crystal  method  interface energy per unit area [J/m²]
Ru₂B₃/Ga₂AsSb(001) Schottky junction  DFT (r2SCAN)  1.17